DFT results

Rb2Hf2O5 (space group C2/m) was studied in DFT (r2SCAN), where its formation energy equals -3.02 eV per atom.